Simulation summary

NASICON-type NaHf2(AsO4)3; DFT (r2SCAN); band gap pressure coefficient 46.4 meV/GPa; calculated dE_g/d ln V -3.86 eV; calculated logarithmic volume derivative of the minimum direct bandgap -3.86 eV; bulk modulus (K) 83.2 GPa
C13H15O4P (P21); r2SCAN+rVV10; band gap pressure coefficient -84.0 meV/GPa; calculated dE_g/d ln V 1.13 eV; calculated logarithmic volume derivative of the minimum direct bandgap 0.93 eV; bulk modulus (K) 13.5 GPa
pseudobrookite ferric titanate; r2SCAN+U; band gap pressure coefficient 0.1 meV/GPa; calculated dE_g/d ln V -0.01 eV; calculated logarithmic volume derivative of the minimum direct bandgap 0.01 eV; d ln M/d ln V 0.12; bulk modulus (K) 188 GPa
cesium copper tribromide (C2221); r2SCAN+rVV10; band gap pressure coefficient -141 meV/GPa; calculated dE_g/d ln V 2.54 eV; calculated logarithmic volume derivative of the minimum direct bandgap 2.17 eV; d ln M/d ln V 0.36; bulk modulus (K) 18.0 GPa
marcasite-type osmium diantimonide; DFT (r2SCAN); band gap pressure coefficient 3.7 meV/GPa; calculated dE_g/d ln V -0.50 eV; calculated logarithmic volume derivative of the minimum direct bandgap -1.51 eV; bulk modulus (K) 137 GPa
Y4O4Se3 (Amm2); DFT (r2SCAN); band gap pressure coefficient 13.4 meV/GPa; calculated dE_g/d ln V -1.27 eV; calculated logarithmic volume derivative of the minimum direct bandgap -1.27 eV; bulk modulus (K) 94.8 GPa
CaGa2(SeO3)4 (P-1); DFT (r2SCAN); band gap pressure coefficient -21.2 meV/GPa; calculated dE_g/d ln V 1.31 eV; calculated logarithmic volume derivative of the minimum direct bandgap 1.32 eV; bulk modulus (K) 61.6 GPa
Ba3SrNb2O9 (P63/m); DFT (r2SCAN); band gap pressure coefficient -5.4 meV/GPa; calculated dE_g/d ln V 0.47 eV; calculated logarithmic volume derivative of the minimum direct bandgap 0.19 eV; bulk modulus (K) 87.2 GPa
NaTlAl2Cl8 (R-3); r2SCAN+rVV10; band gap pressure coefficient 91.1 meV/GPa; calculated dE_g/d ln V -1.63 eV; calculated logarithmic volume derivative of the minimum direct bandgap -1.58 eV; bulk modulus (K) 17.9 GPa
Ba4MnSn3O12 (Im-3m); r2SCAN+U; band gap pressure coefficient 51.6 meV/GPa; calculated dE_g/d ln V -8.25 eV; d ln M/d ln V 0.89; bulk modulus (K) 160 GPa
GeO (Imm2); r2SCAN+rVV10; band gap pressure coefficient -315 meV/GPa; calculated dE_g/d ln V 2.67 eV; calculated logarithmic volume derivative of the minimum direct bandgap 2.78 eV; bulk modulus (K) 8.5 GPa
aluminum monoselenide (R3m); r2SCAN+rVV10; band gap pressure coefficient -179 meV/GPa; calculated dE_g/d ln V 4.59 eV; calculated logarithmic volume derivative of the minimum direct bandgap 0.16 eV; bulk modulus (K) 25.7 GPa
Zr3TiS8 (R-3m); r2SCAN+rVV10; band gap pressure coefficient -156 meV/GPa; calculated dE_g/d ln V 4.40 eV; bulk modulus (K) 28.1 GPa
tantalum(V) oxide (Pbam); DFT (r2SCAN); band gap pressure coefficient 84.5 meV/GPa; calculated dE_g/d ln V -1.83 eV; calculated logarithmic volume derivative of the minimum direct bandgap -1.83 eV; bulk modulus (K) 21.6 GPa
NiPdF5 (P-1); r2SCAN+U; band gap pressure coefficient -44.9 meV/GPa; calculated dE_g/d ln V 1.41 eV; calculated logarithmic volume derivative of the minimum direct bandgap 1.26 eV; d ln M/d ln V 0.14; bulk modulus (K) 31.4 GPa
Cs2La2CeSe6 (C2/m); r2SCAN+rVV10; band gap pressure coefficient 47.9 meV/GPa; calculated dE_g/d ln V -1.33 eV; calculated logarithmic volume derivative of the minimum direct bandgap -1.35 eV; bulk modulus (K) 27.8 GPa